Calculated properties

[PBEsol] potassium scandium tetrafluoride (Cmcm, #63): unit-cell volume = 403.4 Å³, number of atoms in the cell = 24, volume per atom = 16.81 Å³
[r2SCAN] TiAgAl (P63/mmc): unit-cell volume (Z = 2) = 98.90 Å³
[r2SCAN+rVV10] YAg3Pd3O8 (R-3m): unit-cell volume (hexagonal axes) = 693.0 Å³, number of formula units Z = 3
[PBEsol] Au2Cu5 (C2/m): unit-cell volume (Z = 2) = 183.8 Å³
[SevenNet-0 (machine-learned potential)] Sc3RhPd2Ga3 (P-62m): unit-cell volume (9 atoms) = 155.2 Å³
[PBEsol] AuC2KN2 (R-3, #148): unit-cell volume (hexagonal axes) = 1178 Å³, number of formula units Z = 9
[r2SCAN] tungsten(IV) chloride (Fdd2, #43): unit-cell volume (40 atoms) = 985.6 Å³
[rigid-ion Morse (force field)] B3 burnt lime: unit-cell volume = 148.6 Å³, number of formula units Z = 4, volume per atom = 18.58 Å³
[PBEsol] Ba5LaP32Th25 (P2/m, #10): unit-cell volume (63 atoms) = 1661 Å³, volume per atom = 26.37 Å³
[PBE] MgSnN2 (P3m1): unit-cell volume = 57.77 Å³, number of formula units Z = 1
[r2SCAN] zinc-blende ZnSe (F-43m): unit-cell volume = 182.1 Å³, number of atoms in the cell = 8
[WC] O6Sr2TaTi (P4/mmm, #123): unit-cell volume = 124.5 Å³, number of formula units Z = 1
[HSEsol] LaRh2Zn3 (P6/mmm, #191): unit-cell volume (Z = 1) = 102.8 Å³
[SOGGA] KLiZnSe2 (I-4m2): unit-cell volume (Z = 2) = 223.0 Å³, volume per atom = 22.30 Å³
[PBE] ordered Ta0.5Nb0.5WTe4 (Pm, #6): unit-cell volume (12 atoms) = 331.1 Å³
[r2SCAN] Ca4N4Os (P-1, #2): unit-cell volume (18 atoms) = 273.6 Å³